Crystal; Symmetry; Case; Theory; Remark; Result
YZrAu4Zn2; No. 123; -; DFT (r2SCAN); -; "n(Zn 3d) per atom summed over filled states 10; Zn 3d-band center vs. EF (occupied states) -7.48 eV"
Ba3Cu2P4; C2/m; -; DFT (r2SCAN); -; "interband ε2 at 3 eV 9.6; interband ε2 at 5 eV 6.7"
CuPd2S4; No. 227; -; DFT (r2SCAN); -; "plasma energy ħω_p 3.07 eV; Fermi velocity vF (rms) 3.19 ×10⁵ m/s; ρ0λ product 17.8 ×10⁻¹⁶ Ω m²"
Zn4P6N12Se (100); No. 217; terminated by 4 N, with 2 Zn beneath, from the bulk band edges; hybrid DFT (HSE06); -; conduction band minimum below the vacuum level 1.77 eV
zircon-type thulium(III) phosphate; -; -; PBE0; 4f levels left out; theoretical direct gap Eg^dir 8.88 eV
Rb2HgO2; No. 139; -; DFT (r2SCAN); -; "C11 37.4 GPa; C12 18.5 GPa; C13 21.6 GPa; C33 81.6 GPa; C44 8.9 GPa; C66 19.6 GPa"
cadmium hydroxide chloride (Cd(OH)Cl); No. 160; gap: HSE06, wavelength: 589, thickness: 500; an independent-particle absorption spectrum (r²SCAN+rVV10, shifted to HSE06's gap); -; "theoretical energy of the absorption threshold above the fundamental gap 0.58 eV; index of refraction at 589 nm 1.86; double refraction for 589 nm light 0.019"
In5As3S3 (010); No. 8; slab: large; the study of adsorption in HSE06 (starting from r²SCAN's structures); -; H adsorption energy (HSE06) 0.66 eV